{"formula": "chalcopyrite zinc silicon diarsenide", "sg": "I-42d, tetragonal", "case": "arsenic-on-zinc antisite defect", "xc": "r2SCAN with HSE06 band edges", "zero phonon line (hole capture at charge 0) [eV]": 1.12, "relaxation energy (hole capture at charge 0) [eV]": 0.53, "mean phonon energy (hole capture at charge 0) [meV]": 18, "lower bound on the Huang Rhys factor (hole capture at charge 0)": 29.9, "classical barrier to nonradiative capture (hole capture at charge 0) [eV]": 0.16, "emission peak if radiative (hole capture at charge 0) [eV]": 0.58}
{"formula": "InZr2C MAX phase", "xc": "GGA-PBEsol", "elastic constant C33 [GPa]": 232, "elastic constant C44 [GPa]": 78.6, "elastic constant C66 [GPa]": 99.2}
{"formula": "tetragonal Cu2PtMn", "sg": "I4/mmm, tetragonal", "case": "+1.5% uniaxial strain parallel to [110]", "xc": "r²SCAN", "remark": "without LO-TO splitting", "highest zone-center phonon frequency [cm⁻¹]": 237}
{"formula": "1L SnO supported on Cu(110)", "xc": "r2SCAN+rVV10", "unrelaxed work of separation [J/m²]": 1.208, "spacing [Å]": 2.181, "work function of the contact [eV]": 4.501, "change of vacuum level on adding the sheet [eV]": -0.656}
{"formula": "tetragonal Ir4Ba11O24", "sg": "I4_1/a, tetragonal", "xc": "HSE", "calculated band gap [eV]": 0.94}
{"formula": "monoclinic Cd2Na3AsO6", "sg": "C2/m, monoclinic", "case": "cadmium vacancy, in the growth environment that most promotes this defect", "xc": "r2SCAN with HSE06 band edges", "formation energy with Fermi level at valence band top (charge +1) [eV]": 2.68, "formation energy with Fermi level at valence band top (charge -1) [eV]": 4.02, "formation energy with Fermi level at valence band top (charge -2) [eV]": 5.79}
{"formula": "monoclinic AgK2Rb3F6", "sg": "C2/m, monoclinic", "xc": "r²SCAN", "mean Bader basin volume (Rb) [Å³]": 25.0, "mean Bader basin volume (K) [Å³]": 19.2, "mean Bader basin volume (Ag) [Å³]": 21.7, "mean Bader basin volume (F) [Å³]": 16.7}
{"formula": "TiCu2Pd", "sg": "P4/mmm", "xc": "GGA-PBEsol", "net magnetic moment [μB per atom]": 0.27}
{"formula": "cubic Zn4CrSc", "sg": "F-43m, cubic", "xc": "r²SCAN", "net magnetic moment [μB per atom]": 0.50}
{"formula": "NbTe4Br", "sg": "C2/c", "xc": "r2SCAN+rVV10", "energy above hull [meV/atom]": 18, "cohesive energy [eV/atom]": 3.49, "density [g/cm³]": 6.17, "formation energy with spin-orbit coupling [eV/atom]": -0.443}
{"formula": "MgNiGe2O6", "sg": "C2/c", "xc": "r2SCAN+U", "mean on site force constant (Mg) [N/m]": 154, "mean on site force constant (Ni) [N/m]": 193, "mean on site force constant (Ge) [N/m]": 597, "mean on site force constant (O) [N/m]": 276}
{"formula": "Ruddlesden-Popper barium orthoplumbate", "sg": "I4/mmm, tetragonal", "case": "electron carriers", "xc": "r2SCAN+SOC", "highest power factor over relaxation time (300 K) [×10¹⁰ W/(m K² s)]": 2.8, "highest power factor over relaxation time (600 K) [×10¹⁰ W/(m K² s)]": 7.9, "highest power factor over relaxation time (900 K) [×10¹⁰ W/(m K² s)]": 16}
{"formula": "monoclinic NbNaS6", "sg": "Cc, monoclinic", "xc": "r²SCAN", "elastic constant (C46) [GPa]": -3.2}
{"formula": "tetragonal AlRh5Ca2B2", "sg": "P4/mbm, tetragonal", "xc": "r²SCAN", "field gradient Vzz (Ca) [×10²¹ V/m²]": 5.35, "field gradient's asymmetry (Ca)": 0.35, "quadrupole coupling size (Ca) [MHz]": 5.28, "highest NQR line (Ca) [MHz]": 1.12, "field gradient Vzz (Al) [×10²¹ V/m²]": 1.34, "field gradient's asymmetry (Al)": 0.00}
{"formula": "TiPdIn2", "sg": "P4/mmm", "xc": "r²SCAN", "quadrupole coupling size (Pd) [MHz]": 51.5, "highest NQR line (Pd) [MHz]": 15.4, "field gradient Vzz (In) [×10²¹ V/m²]": -4.90, "field gradient's asymmetry (In)": 0.00, "quadrupole coupling size (In) [MHz]": 91.5, "highest NQR line (In) [MHz]": 15.2}
{"formula": "monoclinic Hg4PbS3Se2", "sg": "C2/m, monoclinic", "case": "lattice parameters set to PbCd4S3Se2 values", "xc": "r²SCAN", "density of states within about 0.2 eV of the Fermi level [states/eV per atom]": 0.110}
{"formula": "triclinic TeSeF", "sg": "P-1, triclinic", "xc": "r2SCAN+rVV10", "remark": "without LO-TO splitting", "highest zone-center phonon frequency [cm⁻¹]": 311}
{"formula": "rhombohedral CuPd3Ca2", "sg": "R-3m, rhombohedral", "xc": "HSE", "lowest optical phonon at the zone centre (negative if imaginary) [cm⁻¹]": 61.09}
{"formula": "LiNbO2", "sg": "R3m", "case": "O vacancy, site 3a at 0 0 0.59", "xc": "r2SCAN with HSE06 band edges", "zero phonon line (hole capture at charge -1) [eV]": 1.65, "relaxation energy (hole capture at charge -1) [eV]": 0.27, "mean phonon energy (hole capture at charge -1) [meV]": 52, "lower bound on the Huang Rhys factor (hole capture at charge -1)": 5.1, "classical barrier to nonradiative capture (hole capture at charge -1) [eV]": 1.79, "emission peak if radiative (hole capture at charge -1) [eV]": 1.38}
{"formula": "monoclinic ordered In0.25Ga0.75N", "sg": "Cm, monoclinic", "case": "nitrogen interstitial", "xc": "HSE", "transition level above valence band (+3/+2) [eV]": 0.01, "transition level below conduction band (+3/+2) [eV]": 2.18, "transition level above valence band (+2/+1) [eV]": 0.32, "transition level below conduction band (+2/+1) [eV]": 1.86, "transition level above valence band (+1/0) [eV]": 1.74, "transition level below conduction band (+1/0) [eV]": 0.44}
{"formula": "K2O(110)/InGaO3(10-12) heterostructure", "xc": "r2SCAN+rVV10 with HSE06 band edges", "valence offset (film less substrate) [eV]": 2.72, "conduction offset (film less substrate) [eV]": 2.64}
{"formula": "amorphous Ge19Se72S9", "xc": "r2SCAN+rVV10", "remark": "a learned potential made the glass", "harmonic heat capacity (100 K) [J/(g K)]": 0.225, "harmonic heat capacity (150 K) [J/(g K)]": 0.272, "harmonic heat capacity (200 K) [J/(g K)]": 0.296, "harmonic heat capacity (250 K) [J/(g K)]": 0.310, "harmonic heat capacity (300 K) [J/(g K)]": 0.318, "harmonic heat capacity (400 K) [J/(g K)]": 0.327}
{"formula": "α-quartz silicon(IV) oxide", "sg": "P3_221, trigonal", "case": "pair made of a magnesium substitutional on silicon and a carbon substitutional on oxygen", "xc": "HSE", "net spin moment (charge -1) [μB]": 1, "net spin moment (charge -2) [μB]": 2}
{"formula": "CoAl(110) on top of Sc2O3(110)", "xc": "r2SCAN+rVV10 with HSE06 band edges", "electron barrier [eV]": 1.83}